Computed values

When rock-salt ZrN (space group Fm$\bar{3}$m) is calculated with DFT-PBEsol, the unit cell volume is 94.46 Å³, the number of formula units Z is 4 and the volume per atom is 11.81 Å³.
When In$_{4}$BiP$_{3}$ (space group Amm2) is calculated with r²SCAN+rVV10, the unit cell volume is 452.2 Å³, the number of atoms in the cell is 16 and the volume per atom is 28.26 Å³.
We ran DFT (LDA) on GeBi2Se4 (space group R-3m) and found that its unit cell volume (hexagonal axes) is 535.3 Å³ and its number of formula units Z is 3.
When LaGdFeSi$_{2}$ (space group C2/m) is calculated with DFT-PBE, the unit cell volume (20 atoms) is 409.4 Å³.
We ran DFT (r2SCAN) on Gd$_{3}$AuO$_{6}$ (space group P$\bar{1}$) and found that its unit cell volume (Z = 1) is 141.0 Å³ and its volume per atom is 14.10 Å³.
When CsI (space group Fm$\bar{3}$m) is calculated with r²SCAN+rVV10, the unit cell volume is 452.1 Å³ and the number of atoms in the cell is 8.
When TaTi$_{4}$Nb$_{4}$ (space group Fmm2) is calculated with DFT-PBEsol, the unit cell volume is 613.0 Å³ and the number of atoms in the cell is 36.
When B3 ZnO is calculated with RPBE, the unit cell volume is 102.7 Å³ and the number of atoms in the cell is 8.
When HfGaGe (space group Cmcm) is calculated with DFT (r2SCAN), the unit cell volume (12 atoms) is 211.8 Å³ and the volume per atom is 17.65 Å³.
When V$_{2}$SnS$_{4}$Se$_{2}$ (space group P3m1) is calculated with rev-vdW-DF2, the unit cell volume is 173.6 Å³ and the number of formula units Z is 1.
We ran DFT (r2SCAN) on LiMgAl4V6O16 (space group R-3m) and found that its unit cell volume (hexagonal axes, 84 atoms) is 823.2 Å³.
When HgZn3Te4 (space group P3m1) is calculated with DFT-PBEsol, the unit cell volume is 236.3 Å³ and the number of atoms in the cell is 8.
We ran DFT (r2SCAN) on ThBi (space group Pm-3m) and found that its unit cell volume (Z = 1) is 61.14 Å³.
We ran PET-OMat-S (machine-learned potential) on RbKNaP (space group P6$_{3}$mc) and found that its unit cell volume (8 atoms) is 268.9 Å³ and its volume per atom is 33.61 Å³.
When Sc$_{2}$CrS$_{4}$ (space group C2/m) is calculated with DFT (r2SCAN), the unit cell volume is 280.6 Å³ and the number of atoms in the cell is 14.
We ran DFT (r2SCAN) on TiW$_{2}$Ni (space group P4/nmm) and found that its unit cell volume (Z = 2) is 116.5 Å³.
When NaI (space group Fm-3m) is calculated with PET-OMAD-S (machine-learned potential), the unit cell volume is 263.2 Å³ and the number of atoms in the cell is 8.
When Cs2GeCl5Br (space group I4mm) is calculated with PET-OMAD-S (machine-learned potential), the unit cell volume (18 atoms) is 544.4 Å³ and the volume per atom is 30.25 Å³.
When InNbO$_{4}$ (space group Cmmm) is calculated with DFT-PBE, the unit cell volume (Z = 2) is 152.3 Å³.
When Ba$_{3}$HfTa$_{4}$O$_{15}$ (space group Pc) is calculated with r²SCAN+rVV10, the unit cell volume (46 atoms) is 640.8 Å³.
We ran DFT-PBEsol on Cu2ZnSnSSe3 (space group P1) and found that its unit cell volume is 174.8 Å³ and its number of formula units Z is 1.
When NbVS$_{4}$ (space group P$\bar{6}$m2) is calculated with DFT (LDA), the unit cell volume (Z = 1) is 103.1 Å³ and the volume per atom is 17.19 Å³.
We ran r²SCAN+D4 on Sb$_{2}$Po$_{3}$ (space group R$\bar{3}$m) and found that its unit cell volume (hexagonal axes) is 523.4 Å³, its number of formula units Z is 3 and its volume per atom is 34.89 Å³.
We ran DFT (r2SCAN) on Ca$_{5}$(O$_{2}$)(PO$_{4}$)$_{3}$ (space group P6$_{3}$/m) and found that its unit cell volume (Z = 2) is 530.2 Å³.
We ran DFT (r2SCAN) on Cu$_{2}$In$_{4}$SbPTe$_{4}$ (space group C222) and found that its unit cell volume is 726.9 Å³ and its number of formula units Z is 2.
We ran r²SCAN+D4 on ordered Cd$_{0.5}$Zn$_{0.5}$Te (space group R3m) and found that its unit cell volume (hexagonal axes, 12 atoms) is 377.0 Å³ and its volume per atom is 31.42 Å³.
We ran r²SCAN+U on CrMoO$_{3}$ (space group R$\bar{3}$) and found that its unit cell volume (hexagonal axes, Z = 6) is 324.3 Å³.
We ran HSE06+D3(BJ) on In$_{4}$Se$_{3}$S (space group R3m) and found that its unit cell volume (hexagonal axes) is 657.4 Å³ and its number of formula units Z is 3.
When RbHgCl$_{3}$ (space group P6$_{3}$/mmc) is calculated with r²SCAN+rVV10, the unit cell volume is 287.3 Å³ and the number of atoms in the cell is 10.
When PrTeCl (space group P4/nmm) is calculated with DFT (r2SCAN), the unit cell volume is 166.3 Å³ and the number of formula units Z is 2.
We ran DFT (r2SCAN) on MgHgF$_{3}$ (space group Pm$\bar{3}$m) and found that its unit cell volume is 63.52 Å³ and its number of atoms in the cell is 5.
When Cu$_{3}$PdO$_{4}$ (space group P2/c) is calculated with DFT (r2SCAN), the unit cell volume (Z = 2) is 178.7 Å³.